Simulation summary

a-Al₄₀O₆₀, substitutional Hf impurity at the Al site, averaged over sites, EF − Ev = 0, μ(Hf) = E(hcp Hf) and μ(Al) = E(fcc Al) per atom / DFT (r2SCAN) (remark: the same calculation in HSE06 failed its lab check; a learned potential made the glass) / formation energy (charge +1): -2.42 eV / formation energy (charge 0): 1.69 eV / formation energy (charge -1): 5.69 eV